DFT results

r2SCAN+U run on Li5Ni5Sn2O12 (C2) finished: ΔHf = -1.7 eV/atom
r²SCAN run on CsCaBN₂ (I4̄m2) finished: conduction-band effective mass = 0.49 mₑ
r2SCAN+rVV10 run on Th₃SiBi₂ (Fddd) finished: net magnetic moment μ = 0.0 μB per atom
r²SCAN run on YSc₂Cu₉ (R3̄m) finished: shortest Cu–Cu distance = 2.47 Å, dNN(Y–Cu) = 2.88 Å, dNN(Sc–Cu) = 2.89 Å
HSE06 with spin–orbit coupling run on antiperovskite Sr₃GeO (Pnma), CB electrons finished: (S²σ/τ)_max at room temperature = 4.4 ×10¹⁰ W/(m K² s), (S²σ/τ)_max at T = 600 K = 13 ×10¹⁰ W/(m K² s), (S²σ/τ)_max at T = 900 K = 22 ×10¹⁰ W/(m K² s)
MACE-MPA-0 (machine-learned potential) run on TaTi₃Si₂Ge₂ (Pmmm) finished: ΔHf = -0.4 eV/atom
r²SCAN run on YZnAl₄ (Cmcm) finished: dNN(Zn–Al) = 2.52 Å, shortest Al–Al distance = 2.60 Å, dNN(Y–Al) = 3.01 Å
r²SCAN run on Zr5Zn3 (P4/mmm) finished: volume-normalized absorption cross section of a small nanosphere in water (400–700 nm) = 13 μm²/μm³, volume-normalized absorption cross section of a small nanosphere in water (700–1350 nm) = 4.6 μm²/μm³
LDA run on B₂CS (I4̄2d) finished: harmonic mean of the directional hole effective masses = 0.336 mₑ
r²SCAN run on Ni7Zn3 (C2/m) finished: net magnetic moment μ = 0.2 μB per atom
r2SCAN+rVV10 run on MoSi₂ (110)/monolayer h-BN junction finished: unrelaxed work of separation W_sep = 0.370 J m⁻², interlayer spacing at the contact = 3.538 Å, WF of the contact = 4.190 eV, ΔE_vac on adding the sheet = -0.552 eV
HSE run on amorphous ZrO2, S on Zr's site, mean over sites (remark: this method missed its lab check; a learned potential made the glass; only 3 of 6 sites gave a value) finished: ε_vert(0→+1) − E_VBM = 0.17 eV, vertical transition level (0 → +1), depth below the conduction band minimum = 5.07 eV
r2SCAN with HSE06's shift run on a-Sb₀.₀₅Te₀.₂₂S₀.₇₃ (remark: a learned potential made the glass) finished: refractive index at 1550 nm = 2.907
PBE0 run on Ba₁₀(O₂)(PO₄)₆ (P1̄) finished: cell volume per atom = 16 Å^3/atom
r2SCAN+U run on K₂FeNpO₆ (Fm3̄m) finished: energy above the convex hull = 44 meV/atom, ρ = 5.83 g/cm^3, formation energy E_f calculated with spin–orbit coupling (SOC) = -2.387 eV/atom
r2SCAN+rVV10 run on RaPrCuS₃ (Cmcm) finished: ΔHf = -1.9 eV/atom
r²SCAN run on GaN₀.₃₉O₀.₉₁ deposited on 4H-SiC (remark: a learned potential made the glass) finished: density ρ of the insulating film = 5.217 g/cm^3, electronic dielectric constant of the gate insulator = 4.152
r²SCAN run on MgNb₂O₅ (Cmcm) finished: ΔHf = -2.7 eV/atom
r2SCAN+rVV10 run on FrLi₂As (Pmmn) finished: average QTAIM charge of Fr = 0.65 e, average QTAIM charge of Li = 0.85 e, average QTAIM charge of As = -2.35 e
r²SCAN run on CaGe2O5 (P-1) finished: phonon free energy at 50 K = 75 meV/atom, phonon free energy at 100 K = 74 meV/atom, phonon free energy at 200 K = 67 meV/atom, phonon free energy at 298 K = 53 meV/atom, phonon free energy at 600 K = -24 meV/atom, phonon free energy at 1000 K = -181 meV/atom
r²SCAN run on NiPd₂Au (R3̄m) finished: imaginary part of the dielectric constant due to interband transitions at 0.5 eV = 40, imaginary part of the dielectric constant due to interband transitions at 0.75 eV = 43, imaginary part of the dielectric constant due to interband transitions at 1 eV = 43, imaginary part of the dielectric constant due to interband transitions at 1.25 eV = 34, imaginary part of the dielectric constant due to interband transitions at 1.5 eV = 29, imaginary part of the dielectric constant due to interband transitions at 2 eV = 20
r²SCAN run on Ta₂PdSi₂ (Immm) finished: lowest zone-centre optic mode frequency (negative when imaginary) = 76.95 cm-1
r²SCAN run on Sc₃HfAs₄ (Cmmm) finished: reflectance at a wavelength of 450 nm = 42 %, reflectance at a wavelength of 550 nm = 40 %, reflectance at a wavelength of 633 nm = 37 %, reflectance at a wavelength of 650 nm = 37 %
r2SCAN+rVV10 run on Ra6Po5 (C2/m) finished: number of electrons per f.u. not assigned to any atom = 0.56